Computed values

Q: What does HSE06 give for the Ti₂Si₂O₇ (001) surface (C2/m) (terminated by O over Si, from the bulk band edges)?
A: The E_vac − E_VBM is 10.60 eV.

Q: What does r²SCAN give for the Ba₂Sn (001) surface (Pnma) (terminated by Ba over Sn, from the bulk band edges)?
A: The E_vac − E_VBM is 2.12 eV.

Q: What does r²SCAN give for the Cs₂S₂ (011) surface (Immm)?
A: The E_vac − E_VBM is 2.95 eV.

Task: estimate the r²SCAN+U result for the (101) surface of BaNiPdO4 (Imma) (ending in half a plane of Ni over Ba, from the bulk band edges).
Answer: E_vac − E_VBM 2.03 eV

Task: estimate the r²SCAN result for the (101) surface of Tm(SeO3)Cl (Pnma) (ending in O (out of SeO) over Se (out of SeO) and Cl, from the bulk band edges) (remark: 4f levels left out).
Answer: E_vac − E_VBM 8.02 eV

Task: estimate the HSE06 result for the WMo₂Se₆ (0001) surface (P6̄m2) (terminated by Se over Mo, Se and Se, from the bulk band edges).
Answer: E_vac − E_VBM 5.32 eV

Q: What does PBEsol give for the (11-20) surface of La2PdNiSb2 (P-6m2) (4.5 Å film)?
A: The E_vac − E_VBM is 3.95 eV.

Task: estimate the HSE06 result for the (010) surface of SnIrS (P21/c) (ending in Sn over S, from the bulk band edges).
Answer: E_vac − E_VBM 5.13 eV

Task: estimate the r²SCAN+rVV10 result for the (110) surface of GeOsSe (Pmn21).
Answer: E_vac − E_VBM 4.97 eV

Q: What does r²SCAN+D3(BJ) give for an isolated sheet of Sb₆S₂Se₂Te₅ (C2/m) (2 layers thick)?
A: The E_vac − E_VBM is 5.08 eV.

Task: estimate the HSE06 result for the ScCrN₂ (101̄1) surface (R3̄m) (terminated by half a plane of Cr over N, from the bulk band edges).
Answer: E_vac − E_VBM 4.73 eV

Q: What does HSE06 give for the CaAl₂O₄ (001) surface (P2₁/m) (terminated by Ca over 2 O, from the bulk band edges)?
A: The E_vac − E_VBM is 3.71 eV.

Q: What does r²SCAN give for the (101) surface of Zr2Pd2GaBi (I-42d) (ending in ZrBi over Pd and ZrGa, from the bulk band edges)?
A: The E_vac − E_VBM is 4.18 eV.

Task: estimate the r²SCAN result for the (100) facet of SrLaO₂(O₂) (Cm) (terminated by O over Sr, from the bulk band edges).
Answer: E_vac − E_VBM 3.67 eV

Task: estimate the r²SCAN+rVV10 result for an isolated sheet of PdGeS₃ (Cmc2₁) (3 layers thick) (remark: doubtful: the cell may not be fully relaxed).
Answer: E_vac − E_VBM 5.64 eV

Q: What does HSE06 give for the SrCaO₂ (101̄7) surface (R3̄m) (terminated by half a plane of Sr over O, from the bulk band edges)?
A: The E_vac − E_VBM is 4.05 eV.

Task: estimate the HSE06 result for the SrY₂O₄ (100) surface (Cmcm) (terminated by SrY₂O₄ over SrY₂O₄, from the bulk band edges).
Answer: E_vac − E_VBM 6.17 eV

Q: What does r²SCAN give for the GaAsO₄ (100) surface (P4̄2₁m)?
A: The E_vac − E_VBM is 8.45 eV.

Task: estimate the r²SCAN+D3(BJ) result for a sheet of Hf2SnSe5Te (Cm) (2 layers) (remark: doubtful).
Answer: E_vac − E_VBM 5.69 eV

Task: estimate the r²SCAN result for the Gd₂IrO₆ (120) surface (P2₁2₁2₁) (terminated by half a plane of O over half a plane of O, O, IrO, O, Gd₂IrO₇ and Gd, from the bulk band edges).
Answer: E_vac − E_VBM 6.19 eV

Q: What does HSE06 give for the C₂H₆K₃O₈P (010) surface (P1̄) (terminated by O over K, from the bulk band edges)?
A: The E_vac − E_VBM is 7.23 eV.

Q: What does r²SCAN+rVV10 give for the In(OH)₃ (022̄1) surface (R3̄)?
A: The E_vac − E_VBM is 6.28 eV.

Task: estimate the r²SCAN result for an isolated sheet of Hf₂ZrS₄Se₂ (C2) (layer count 1).
Answer: E_vac − E_VBM 6.39 eV

Q: What does r²SCAN+rVV10 give for the OsBr₄ (011) surface (Pbca) (terminated by Br (out of OsBr₃) over Br (out of OsBr₃), OsBr₂ (out of OsBr₃), Br, OsBr₂ (out of OsBr₃) and Br, from the bulk band edges)?
A: The E_vac − E_VBM is 6.04 eV.